DFT results

| Formula | Space group | Theory | Result |
|---|---|---|---|
| S8SnTi2W | C2/m | GFN1-xTB (tight binding) | conventional cell volume 445.9 Å³; number of formula units Z 2 |
| KNaTe | Pnma | r2SCAN+rVV10 | unit cell volume (12 atoms) 398.3 Å³; volume per atom 33.19 Å³ |
| CCuN2 | R-3m | WC | volume of the unit cell (hexagonal axes) 119.2 Å³; number of formula units Z 3 |
| Na2O2 | P-62m | optB88-vdW | conventional cell volume (12 atoms) 148.6 Å³ |
| AgCl2K | R-3m | DFT-r2SCAN | conventional cell volume (hexagonal axes) 305.4 Å³; number of formula units Z 3 |
| chalcopyrite As2SnZn | - | DFT-HSE06 | cell volume V 408.0 Å³; number of atoms in the cell 16 |
| InMoS2 | P-6m2 | DFT-r2SCAN | unit cell volume 81.92 Å³; number of formula units Z 1 |
| AgBiBr2Cl4Fr2 | I4/mmm | DFT-r2SCAN | unit cell volume 673.3 Å³; number of formula units Z 2 |
| B8 MgTe | - | r2SCAN+rVV10 | volume of the unit cell (4 atoms) 104.1 Å³; volume per atom 26.02 Å³ |
| Mg3Se3TeZn | Pmm2 | MACE-MPA-0 (machine-learned potential) | unit cell volume (8 atoms) 222.8 Å³ |
| BaLu2O4 | Pnma | DFT-r2SCAN | cell volume (28 atoms) 415.2 Å³ |
| Au2HgS2Se2Si | C2 | DFT-PBEsol | volume of the unit cell 377.7 Å³; number of atoms in the cell 16 |
| STl2 | P-3m1 | r2SCAN+rVV10 | volume of the conventional unit cell (Z = 1) 90.00 Å³ |
| MoWSi4 | P4/nmm | SevenNet-l3i5 (machine-learned potential) | cell volume V 163.7 Å³; number of formula units Z 2 |
| Ga5Sb3Se3 | Pmm2 | r2SCAN+SOC | conventional cell volume 309.3 Å³; number of formula units Z 1; volume per atom 28.12 Å³ |
| I6InRu | C2 | rev-vdW-DF2 | volume of the unit cell (Z = 2) 570.9 Å³ |